DFT results

r2SCAN meta-GGA predicts that tellurium monoxide in P42/mmc has a cell volume of 75.28 Å³ and a number of formula units Z of 2.

Buckingham (force field) predicts that anatase (titanium dioxide) has a cell volume of 136.0 Å³, a number of formula units Z of 4 and a volume per atom of 11.34 Å³.

PET-MAD-S 1.6 (machine-learned potential) gives CsK3NaH5 in Cm a cell volume (20 atoms) of 455.3 Å³.

DFT (PBEsol) gives Hf2TiSiO8 in I-4m2 a cell volume (Z = 2) of 272.0 Å³ and a volume per atom of 11.33 Å³.

r2SCAN+rVV10 predicts that TiO(CO3) in Pbca has a cell volume of 492.0 Å³ and a number of formula units Z of 8.

r2SCAN+U gives Li2NiCoO4 in P-1 a cell volume of 65.28 Å³ and a number of formula units Z of 1.

r2SCAN meta-GGA predicts that YMgCo4 in F-43m has a cell volume of 345.8 Å³ and a number of atoms in the cell of 24.

r2SCAN meta-GGA predicts that Gd2Pd2O5 in P42/m has a cell volume of 230.6 Å³ and a number of atoms in the cell of 18.

r2SCAN meta-GGA gives TcO(SO4) in C2/c a cell volume of 686.6 Å³ and a number of formula units Z of 8.

EAM (force field) predicts that ordered TaMo1.5W0.5 in Cmmm has a cell volume of 197.1 Å³, a number of atoms in the cell of 12 and a volume per atom of 16.43 Å³.

HSE06 hybrid DFT predicts that Ba2Sr2Al2TaNbO12 in Pmmm has a cell volume of 243.2 Å³ and a number of formula units Z of 1.

r2SCAN meta-GGA predicts that ThNb2N4 in C2/m has a cell volume (14 atoms) of 196.3 Å³ and a volume per atom of 14.02 Å³.

MACE-MPA-0 (machine-learned potential) predicts that Ca3Sc4O9 in R-3 has a cell volume (hexagonal axes, 48 atoms) of 641.0 Å³.

BLYP predicts that NiSi in F-43m has a cell volume of 143.6 Å³, a number of atoms in the cell of 8 and a volume per atom of 17.95 Å³.

PET-MAD-S 1.6 (machine-learned potential) predicts that Zr6Ag3Al2In in Cmmm has a cell volume (Z = 2) of 477.2 Å³ and a volume per atom of 19.88 Å³.

PET-OMat-S (machine-learned potential) gives Nb2Ru3Al in P4/mmm a cell volume of 91.53 Å³ and a number of formula units Z of 1.

r2SCAN+U predicts that Tl2Ti2O7 in Fd-3m has a cell volume of 1044 Å³ and a number of formula units Z of 8.

optPBE-vdW predicts that Pt2CuAl in Cmmm has a cell volume of 114.8 Å³ and a number of atoms in the cell of 8.

DFT (PBEsol) predicts that K2HgCl4 in C2/m has a cell volume of 399.3 Å³ and a number of formula units Z of 2.

DFT (PBEsol) gives SiSn in F-43m a cell volume of 215.6 Å³, a number of formula units Z of 4 and a volume per atom of 26.94 Å³.

optB86b-vdW predicts that ScHfZr2 in Cmmm has a cell volume of 179.5 Å³ and a number of formula units Z of 2.

SevenNet-0 (machine-learned potential) gives Ba2SO in P4/mmm a cell volume of 112.8 Å³ and a number of formula units Z of 1.

r2SCAN meta-GGA gives NaKZnS2 in P3m1 a cell volume of 121.3 Å³, a number of atoms in the cell of 5 and a volume per atom of 24.26 Å³.

r2SCAN meta-GGA gives MgTiSb2O8 in Cmmm a cell volume of 266.2 Å³, a number of atoms in the cell of 24 and a volume per atom of 11.09 Å³.

DFT (PBEsol) gives GaAl2N3 in Cc a cell volume of 258.5 Å³ and a number of formula units Z of 4.

r2SCAN meta-GGA predicts that Tl23Hg(P2O7)6 in P3 has a cell volume of 2647 Å³ and a number of atoms in the cell of 156.

r2SCAN+D4 predicts that 1T-hafnium diselenide has a cell volume (3 atoms) of 77.19 Å³.

DFT (PBEsol) predicts that V2SnPbH2 in Pmm2 has a cell volume (6 atoms) of 77.70 Å³.

DFT (PBEsol) gives Na2TaVS4 in P-62m a cell volume of 401.0 Å³, a number of atoms in the cell of 24 and a volume per atom of 16.71 Å³.

r2SCAN meta-GGA gives LaYTeO6 in P-31c a cell volume of 268.7 Å³, a number of atoms in the cell of 18 and a volume per atom of 14.93 Å³.

DFT (PBEsol) gives Zr3Pd2Cu in Cmmm a cell volume of 211.7 Å³, a number of formula units Z of 2 and a volume per atom of 17.64 Å³.

DFT (PBE) gives Ba4BiSb in I4mm a cell volume (Z = 2) of 544.9 Å³.